Y$_{4}$CNO$_{2}$ (space group I4/mmm), neutral V$_{Y}$ (next to 1 C, 1 N and 4 O), 32 atoms per supercell | DFT (PBEsol) | density of states within about 0.4 eV of the Fermi level: 0.128 states/eV per atom
Cr3Si-type Nb$_{3}$Rh | r2SCAN-L | density of states within about 0.4 eV of the Fermi level: 0.904 states/eV per atom
HfZrTiN$_{3}$ (space group P$\bar{6}$m2) | optB86b-vdW | density of states within about 0.4 eV of the Fermi level: 0.295 states/eV per atom
Pd$_{9}$Ni$_{2}$Te (space group P4/mmm) | mBEEF (remark: doubtful: the run may have ended in a false, metastable or unconverged electronic or spin state) | density of states within about 0.4 eV of the Fermi level: 1.027 states/eV per atom | spin polarisation near the Fermi level: -38.84 % | largest spin moment on one atom: 1.052 μB
Ti8C4N3O (space group R-3m), neutral Ti vacancy (next to 3 C, 2 N and 1 O), 32-atom cell | OFR2 | density of states within about 0.4 eV of the Fermi level: 0.284 states/eV per atom
Hf$_{3}$Ta$_{4}$TiSi$_{4}$ (space group Amm2), +2% (001) biaxial strain | r2SCAN-L | density of states within about 0.4 eV of the Fermi level: 0.541 states/eV per atom
TaWMo$_{2}$Si$_{8}$ (space group Pmmm) | optB88-vdW | density of states within about 0.4 eV of the Fermi level: 0.227 states/eV per atom
Nb$_{8}$Ni$_{3}$Ru (space group C2/m) | DFT (r2SCAN) | density of states within about 0.4 eV of the Fermi level: 0.956 states/eV per atom
HfZr$_{2}$TaSe$_{8}$ (space group C2/m), Sb$_{Se}$ (site 4 of 4), substituted fraction x = 1/16 | HSE06+D3(BJ) | density of states within about 0.4 eV of the Fermi level: 0.265 states/eV per atom
Al$_{2}$W$_{2}$O$_{7}$ (space group C2/m), at a pressure of 10 GPa | optB88-vdW | density of states within about 0.4 eV of the Fermi level: 0.088 states/eV per atom
Pt$_{3}$Ge (space group Imma) | DFT (r2SCAN) (remark: doubtful: the average over energy may be far from the value at the Fermi level itself, and can even change the other way) | density of states within about 0.4 eV of the Fermi level: 0.307 states/eV per atom
Pt$_{3}$Ni$_{2}$CuAl$_{6}$ (space group Cmmm), -1.5% (001) biaxial strain | DFT (r2SCAN) | density of states within about 0.4 eV of the Fermi level: 0.348 states/eV per atom | energy relative to the unstrained cell: 1.358 meV/atom | mean in-plane stress, positive in tension: -0.727 GPa
Pd6InSb (space group P-6m2), neutral Sb-on-Pd antisite (site 2 of 2), 24-atom cell | rev-vdW-DF2 | density of states within about 0.4 eV of the Fermi level: 0.475 states/eV per atom
Mg$_{3}$NbIr$_{4}$ (space group I4/mmm) | HISS | density of states within about 0.4 eV of the Fermi level: 0.207 states/eV per atom
PtSeTe (space group P3m1), neutral Te vacancy (site 4 of 4), 36-atom cell | hybrid DFT (HSE06) | density of states within about 0.4 eV of the Fermi level: 0.275 states/eV per atom
Ca$_{2}$SrMg (space group Cmmm) | SG4 | density of states within about 0.4 eV of the Fermi level: 1.107 states/eV per atom
Ta$_{6}$W$_{5}$Al (space group Immm) | r2SCAN+rVV10 | density of states within about 0.4 eV of the Fermi level: 0.655 states/eV per atom
HfZrV6Ge4 (space group Amm2), +2.4% biaxial strain in the (001) plane | DFT (r2SCAN) (remark: doubtful: the average over energy may be far from the value at the Fermi level itself, and can even change the other way) | density of states within about 0.4 eV of the Fermi level: 0.536 states/eV per atom
211 MAX phase vanadium aluminum carbide, Ge$_{Al}$, substituted fraction x = 1/8 | HSEsol | density of states within about 0.4 eV of the Fermi level: 0.380 states/eV per atom
Sc$_{8}$SnSb$_{5}$ (space group I$\bar{4}$), neutral Sn$_{Sb}$ (site 2 of 2), 28 atoms per supercell | DFT (PBEsol) | density of states within about 0.4 eV of the Fermi level: 0.897 states/eV per atom
Ag$_{4}$Cu$_{4}$BiSb$_{3}$ (space group P$\bar{4}$3m) | r2SCAN-L | density of states within about 0.4 eV of the Fermi level: 0.385 states/eV per atom | energy of mixing from AgCuSb and AgCuBi in the F-43m structure: -0.315 meV/atom
Ti$_{3}$Pd$_{4}$Al (space group Pmma) | BEEF-vdW | density of states within about 0.4 eV of the Fermi level: 1.026 states/eV per atom | spin polarisation near the Fermi level: 4.96 % | largest spin moment on one atom: 0.457 μB
Ni$_{4}$V$_{2}$Ge$_{5}$ (space group Ibam), uniaxial strain ε = +2% along [100] | DFT (r2SCAN) | density of states within about 0.4 eV of the Fermi level: 0.642 states/eV per atom | energy relative to the unstrained cell: 3.308 meV/atom | uniaxial stress, positive in tension: 3.854 GPa
Zr$_{4}$PtGa (space group I422), Ta$_{Zr}$, substituted fraction x = 1/16 | r2SCAN+SOC | density of states within about 0.4 eV of the Fermi level: 0.972 states/eV per atom